First-principles data

Compound & Symmetry & Functional & Remark & Result \\
\hline
yttrium carbide Y₃C₂ & No. 164 & PBEsol & - & unit cell volume (5 atoms) 101.9 Å³; volume per atom 20.38 Å³ \\
potassium tin arsenide KSnAs & No. 186 & r2SCAN & - & unit cell volume (6 atoms) 189.8 Å³ \\
copper rhodium sulfide CuRhS₂ & No. 164 & PBEsol0 & - & unit cell volume (4 atoms) 58.68 Å³ \\
potassium lutetium gold oxide KLu₂AuO₄ & No. 187 & r²SCAN+rVV10 & - & unit cell volume 121.5 Å³; number of atoms in the cell 8 \\
ScOBr (scandium oxybromide) & No. 59 & r²SCAN+D4 & - & unit cell volume (Z = 2) 122.2 Å³ \\
BaHg₂O₂Cl₂ & No. 127 & r2SCAN & - & unit cell volume 615.7 Å³; number of formula units Z 4 \\
Ca₃Co₂O₅Br₂ & No. 44 & r²SCAN+U+rVV10 & - & unit cell volume 367.0 Å³; number of atoms in the cell 24 \\
YRhAu2 & I-4m2 & r2SCAN & - & unit cell volume (8 atoms) 146.7 Å³ \\
intermetallic Pd₄Pt₄In & No. 139 & r2SCAN & - & unit cell volume (18 atoms) 278.6 Å³; volume per atom 15.48 Å³ \\
lithium manganese fluoride Li₂MnF₄ & No. 227 & PBE & - & unit cell volume (Z = 8) 628.3 Å³ \\
InPS₂Se₂ & No. 5 & r²SCAN+D3(BJ) & - & unit cell volume 311.5 Å³; number of formula units Z 2 \\
tetragonal Mn3Ge & I4/mmm & r²SCAN+rVV10 & not the ground state; doubtful & unit cell volume (Z = 2) 110.7 Å³; volume per atom 13.84 Å³ \\